DFT results

Sr4BiAsO (space group I4mm) by GW (G0W0@r2SCAN) => calculated energy gap 2.15 eV
TiRu3C (space group Pm-3m) by LAK => average volume per atom 13.2 Å3/atom
Y4GaPTe2 (space group P2/m) by r2SCAN+rVV10 => PDOS(EF) of yttrium 4d orbitals per eV per atom of Y 0.31, PDOS(EF) of gallium 4s orbitals per eV per atom of Ga 0.002, PDOS(EF) of gallium 4p orbitals per eV per atom of Ga 0.39, PDOS(EF) of phosphorus 3p orbitals per eV per atom of P 0.034, PDOS(EF) of tellurium 5s orbitals per eV per atom of Te 0.001, PDOS(EF) of tellurium 5p orbitals per eV per atom of Te 0.061
Cs6SnCl8 (space group R-3) by r2SCAN+rVV10 => effective mass of electrons 3.10 m0